Q: What does PET-OMat-S (machine-learned potential) give for Sc2Te3 (P21/m)?
A: The unit-cell volume is 307.2 Å³ and the number of formula units Z is 2.

Q: What does DFT-LDA give for hexagonal CdIn2SnO6 (P-6m2)?
A: The unit-cell volume (Z = 1) is 132.7 Å³ and the volume per atom is 13.27 Å³.

Task: estimate the rev-vdW-DF2 result for orthorhombic aluminum oxyfluoride (AlOF) (Pmmn).
Answer: unit-cell volume (6 atoms) 60.96 Å³ and volume per atom 10.16 Å³

Task: estimate the optB88-vdW result for triclinic HfZrBr3Cl5 (P1).
Answer: unit-cell volume 291.2 Å³ and number of formula units Z 1

Q: What does DFT (r2SCAN) give for triclinic Ba3SrN4Cl2 (P1)?
A: The unit-cell volume is 226.9 Å³, the number of formula units Z is 1 and the volume per atom is 22.69 Å³.

Task: estimate the DFT-LDA result for monoclinic HfPtSe2Te2 (Pm).
Answer: unit-cell volume (Z = 1) 142.2 Å³

Task: estimate the DFT (PBE) result for monoclinic CuMn2Cl6 (C2/m).
Answer: unit-cell volume (18 atoms) 476.3 Å³

Q: What does rev-vdW-DF2 give for Sn3Hg3Se2Te4 (Cm)?
A: The unit-cell volume (24 atoms) is 683.1 Å³.

Q: What does r2SCANh give for triclinic Al11O15N (P1)?
A: The unit-cell volume (27 atoms) is 245.7 Å³.

Q: What does DFT (r2SCAN) give for hexagonal NbRu2 (P63/mmc)?
A: The unit-cell volume (Z = 2) is 89.76 Å³.

Q: What does DFT (r2SCAN) give for cubic NiPd2Zn (Fm-3m)?
A: The unit-cell volume (Z = 4) is 214.1 Å³.

Q: What does r2SCAN+D3(BJ) give for BiSBr (P21/m)?
A: The unit-cell volume (Z = 2) is 182.6 Å³.

Task: estimate the DFT (PBE) result for tetragonal Cr3Mn3Zn2C2 (P4mm).
Answer: unit-cell volume 116.2 Å³ and number of formula units Z 1

Q: What does SevenNet-0 (machine-learned potential) give for triclinic AgCuGa2TeSe3 (P1)?
A: The unit-cell volume is 204.7 Å³ and the number of formula units Z is 1.

Task: estimate the r2SCAN+U result for orthorhombic CeAl2CmO6 (Imm2).
Answer: unit-cell volume (20 atoms) 213.4 Å³

Task: estimate the r2SCAN+rVV10 result for grossite (calcium dialuminate).
Answer: unit-cell volume 591.8 Å³ and number of formula units Z 4

Q: What does DFT (PBEsol) give for orthorhombic CaZnSn (Pnma)?
A: The unit-cell volume is 276.0 Å³ and the number of formula units Z is 4.

Q: What does DFT (r2SCAN) give for orthorhombic Li2HgSiSe4 (Ama2)?
A: The unit-cell volume is 782.2 Å³ and the number of formula units Z is 4.

Task: estimate the HSEsol result for tetragonal Rb2SbCl6 (P4/mmm).
Answer: unit-cell volume 531.7 Å³ and number of formula units Z 2

Task: estimate the DFT (r2SCAN) result for tetragonal La4CoPd3Ge4N4 (I-42m).
Answer: unit-cell volume (32 atoms) 547.0 Å³ and volume per atom 17.09 Å³

Q: What does DFT (PBEsol) give for orthorhombic BaPdRhGe2 (F222)?
A: The unit-cell volume is 1266 Å³, the number of formula units Z is 12 and the volume per atom is 21.10 Å³.

Task: estimate the DFT (PBEsol) result for FeTi2S5 (Cmcm).
Answer: unit-cell volume 606.4 Å³ and number of formula units Z 4

Q: What does hybrid DFT (HSE06) give for Cs2GeF2BrCl3 (Fmm2)?
A: The unit-cell volume (Z = 4) is 1105 Å³.

Q: What does DFT (PBEsol) give for hexagonal LaPt5 (P6/mmm)?
A: The unit-cell volume (Z = 1) is 109.3 Å³ and the volume per atom is 18.22 Å³.